DFT results

SrThB₂O₆ (R3̄, rhombohedral) by HSE06 => calculated Eg 6.4 eV
YbNdSe₃ (Cmcm, orthorhombic) by r2SCAN+rVV10 => bulk modulus B0 66 GPa
Zr₄O₅N₂ (I4cm, tetragonal) by r²SCAN (remark: signs depend on the cell's orientation) => d33 coefficient for second-harmonic generation 2.48 pm/V, d31 coefficient for second-harmonic generation 1.57 pm/V
tetragonal double perovskite GaSr₂SbO₆ by r²SCAN => volume per atom 12 A^3/atom
C8H20BNaO4 (P21212) by r²SCAN => na 1.469, refractive index for polarisation parallel to the b-axis 1.466, n (E ∥ c) 1.432
Ir2OS3 (P2/m) by r2SCAN+rVV10 (remark: the magnetic order is undecided) => maximum local magnetic moment 0.21 Bohr magnetons, net magnetization 0.03 T, modulus of the electron spin polarization P(EF) 45 %, energy of the lowest non-ferromagnetic order relative to the ferromagnetic state 0.0 meV per magnetic atom
NpMgTlCl₆ (P3̄1c, trigonal) by r2SCAN+U => magnitude of the Np spin magnetic moment with spin-orbit coupling 3.58 Bohr magnetons, net spin magnetisation including spin-orbit coupling 3.88 μB per formula unit
Sn₂Cu₃Pd₄ (C2/m, monoclinic), (100) in-plane biaxial strain of +2%, no out-of-plane cell relaxation by BLYP => electronic density of states near the Fermi level (within about 0.2 eV) 0.295 states/eV per atom
Gd₂CBr (P6₃/mmc, hexagonal) by r²SCAN => number of 5d electrons per gadolinium atom in filled states 2.0, occupied Gd 5d band center relative to the Fermi level -3.01 eV, number of 4f electrons per gadolinium atom in filled states 7.0, occupied Gd 4f band center relative to the Fermi level -5.43 eV, number of 2p electrons per carbon atom in filled states 3.3, occupied C 2p band center relative to the Fermi level -2.29 eV
Ir₆ScSi₄ (P6̄m2, hexagonal) by r²SCAN => density of states at the Fermi level with spin-orbit coupling 0.28 per eV per atom, E_coh with spin-orbit coupling 6.37 eV/atom
Al₄Ta₂C₅ (R3̄m, rhombohedral) by r²SCAN => enthalpy of formation -0.3 eV/atom
Sr₂CdB₂O₆ (C2/m, monoclinic) by r²SCAN => main component Vzz of the EFG tensor at Sr 3.06 ×10²¹ V/m², electric field gradient asymmetry η at the strontium nucleus 0.00, unsigned quadrupole coupling constant (QCC) of Sr 22.6 MHz, highest nuclear quadrupole resonance frequency of strontium 3.77 MHz, main component Vzz of the EFG tensor at Cd 8.42 ×10²¹ V/m², electric field gradient asymmetry η at the cadmium nucleus 0.96